First-principles data

formula, symmetry, functional, remark, top optical phonon [cm-1]
Ca2 O4 Ti1, "Pnma, No. 62", r2SCAN, without LO-TO splitting, 772
Tl2ZrBr6, C2/m, r2SCAN, without LO-TO splitting, 222
La2ScNi9, R-3m, SevenNet-0 (machine-learned potential), without LO-TO splitting, 304
Nb2 Ta1 Ti1 W2, "Cmmm, No. 65", PET-OMAD-S (machine-learned potential), without LO-TO splitting, 193